DFT results

MEAM (force field) predicts that L12 TiAl3 (space group Pm-3m) has a cell volume of 65.65 Å³ and a number of formula units Z of 1. PBEsol predicts that Y$_{4}$Si$_{3}$GeO$_{14}$ (space group Pm) has a volume of the conventional unit cell of 285.0 Å³ and a number of formula units Z of 1.